{"formula": "monoclinic LiLa₂WO₆", "sg": "No. 14", "xc": "r²SCAN+U shifted to the HSE06 gap", "n (E ∥ b, λ = 589 nm)": 2.33, "index of refraction at 589 nm along a principal axis tilted 6° from a": 2.40, "index of refraction at 589 nm almost perpendicular to the ab-plane": 2.54}
{"formula": "rhombohedral TlRu(PO₄)₂", "sg": "No. 148", "xc": "r²SCAN shifted to the HSE06 gap", "n_⊥c (λ = 589 nm)": 2.70, "refractive index n in the crystallographic c direction at λ = 589 nm": 2.42}
{"formula": "triclinic LiHg₂Br₅", "sg": "No. 1", "xc": "r²SCAN+rVV10 shifted to the HSE06 gap", "refractive index at 589 nm at 24° to the c axis": 1.94, "index of refraction at 589 nm along a principal axis tilted 40° from a": 2.14, "index of refraction at 40° to the b-axis for a wavelength of 589 nm": 2.34}
{"formula": "monoclinic Fr₂HgTe₂", "sg": "No. 12", "xc": "r²SCAN+rVV10 shifted to the HSE06 gap", "n (E ∥ b, λ = 589 nm)": 2.17, "refractive index at 589 nm at 29° to the c axis": 2.26, "index of refraction at 589 nm along a principal axis tilted 45° from a": 2.91}